Calculated properties

CsBeCrSe₃ (Cmcm) was studied in r2SCAN+rVV10, where its electric field gradient V_zz at Cs equals 9.52 ×10²¹ V/m², its Cs-site field-gradient asymmetry parameter equals 0.82, its Cs quadrupolar coupling constant C_Q (absolute value) equals 0.789 MHz, its highest Cs NQR frequency equals 0.157 MHz, its electric field gradient V_zz at Be equals -0.20 ×10²¹ V/m² and its Be-site field-gradient asymmetry parameter equals 0.65.
Within r2SCAN+rVV10, Rb₃PbGe₂Cl₉ (P3̄m1) is found to have an electric field gradient V_zz at Pb of -2.81 ×10²¹ V/m², a Pb-site field-gradient asymmetry parameter of 0.00, an electric field gradient V_zz at Ge of -0.054 ×10²¹ V/m², a Ge-site field-gradient asymmetry parameter of 0.00, a Ge quadrupolar coupling constant C_Q (absolute value) of 0.256 MHz and a highest Ge NQR frequency of 0.043 MHz.
monoclinic LaCu₆ was studied in DFT-r2SCAN, where its electric field gradient V_zz at La equals 1.31 ×10²¹ V/m², its La-site field-gradient asymmetry parameter equals 0.39, its La quadrupolar coupling constant C_Q (absolute value) equals 6.52 MHz and its highest La NQR frequency equals 1.37 MHz.
Within r2SCAN+U+rVV10, Co₉FeO₂₀ (P1̄) is found to have an electric field gradient V_zz at Fe of 4.86 ×10²¹ V/m² and a Fe-site field-gradient asymmetry parameter of 0.38.
tavorite-type LiV(PO₄)F was studied in r2SCAN+U, where its electric field gradient V_zz at Li equals 0.119 ×10²¹ V/m², its Li-site field-gradient asymmetry parameter equals 0.30, its Li quadrupolar coupling constant C_Q (absolute value) equals 0.115 MHz, its highest Li NQR frequency equals 0.058 MHz, its electric field gradient V_zz at P equals -1.38 ×10²¹ V/m² and its P-site field-gradient asymmetry parameter equals 0.23.
Within DFT-r2SCAN, Y₂Sc (R3m) is found to have an electric field gradient V_zz at Sc of 0.31 ×10²¹ V/m², a Sc-site field-gradient asymmetry parameter of 0.00, a Sc quadrupolar coupling constant C_Q (absolute value) of 1.66 MHz and a highest Sc NQR frequency of 0.356 MHz.
Within DFT-r2SCAN, FeNi₂Cu (P4/mmm) is found to have an electric field gradient V_zz at Cu of 0.03 ×10²¹ V/m².
Within r2SCAN+U, AgCo(SeO₄)₂ (C2/m) is found to have an electric field gradient V_zz at Ag of 12.9 ×10²¹ V/m², an Ag-site field-gradient asymmetry parameter of 0.28, an electric field gradient V_zz at Co of -8.75 ×10²¹ V/m², a Co-site field-gradient asymmetry parameter of 0.19, a Co quadrupolar coupling constant C_Q (absolute value) of 88.8 MHz and a highest Co NQR frequency of 19.0 MHz.
Within r2SCAN+rVV10, Hg₄I (C2/m) is found to have an electric field gradient V_zz at I of 13.2 ×10²¹ V/m², an I-site field-gradient asymmetry parameter of 0.39, an I quadrupolar coupling constant C_Q (absolute value) of 220 MHz and a highest I NQR frequency of 64.0 MHz.
Within DFT-r2SCAN, TiTa₃Ru₄ (Pmmm) is found to have an electric field gradient V_zz at Ti of -0.63 ×10²¹ V/m², a Ti-site field-gradient asymmetry parameter of 0.20, a Ti quadrupolar coupling constant C_Q (absolute value) of 3.77 MHz and a highest Ti NQR frequency of 0.805 MHz.
Within DFT-r2SCAN, Zr₅Fe₄Cu (P4/mmm) is found to have an electric field gradient V_zz at Cu of -1.65 ×10²¹ V/m², a Cu-site field-gradient asymmetry parameter of 0.00, a Cu quadrupolar coupling constant C_Q (absolute value) of 8.77 MHz and a highest Cu NQR frequency of 4.39 MHz.
Within DFT-r2SCAN, BaNd₂PdO₅ (P4/mbm) is found to have an electric field gradient V_zz at Ba of -6.43 ×10²¹ V/m², a Ba-site field-gradient asymmetry parameter of 0.00, a Ba quadrupolar coupling constant C_Q (absolute value) of 36.7 MHz and a highest Ba NQR frequency of 18.4 MHz.
C₁₃H₁₉NO (Cc) was studied in r2SCAN+rVV10, where its electric field gradient V_zz at O equals -16.3 ×10²¹ V/m², its O-site field-gradient asymmetry parameter equals 0.98, its O quadrupolar coupling constant C_Q (absolute value) equals 10.1 MHz, its highest O NQR frequency equals 2.68 MHz, its electric field gradient V_zz at N equals -7.18 ×10²¹ V/m² and its N-site field-gradient asymmetry parameter equals 0.05.
Tl₃MoCl₇ (Cm) was studied in r2SCAN+U+rVV10, where its electric field gradient V_zz at Mo equals -13.4 ×10²¹ V/m², its Mo-site field-gradient asymmetry parameter equals 0.10, its Mo quadrupolar coupling constant C_Q (absolute value) equals 7.10 MHz and its highest Mo NQR frequency equals 2.13 MHz.
Within r2SCAN+rVV10, RbLiTcBr₆ (P3̄1c) is found to have an electric field gradient V_zz at Rb of -3.05 ×10²¹ V/m², a Rb-site field-gradient asymmetry parameter of 0.00, a Rb quadrupolar coupling constant C_Q (absolute value) of 9.85 MHz, a highest Rb NQR frequency of 4.93 MHz, an electric field gradient V_zz at Li of 0.01 ×10²¹ V/m² and a Li-site field-gradient asymmetry parameter of 0.03.
Within DFT-r2SCAN, ZrAs₂O₇ (Pnnm) is found to have an electric field gradient V_zz at Zr of 1.39 ×10²¹ V/m², a Zr-site field-gradient asymmetry parameter of 0.74, a Zr quadrupolar coupling constant C_Q (absolute value) of 5.91 MHz, a highest Zr NQR frequency of 1.63 MHz, an electric field gradient V_zz at As of 12.4 ×10²¹ V/m² and an As-site field-gradient asymmetry parameter of 0.04.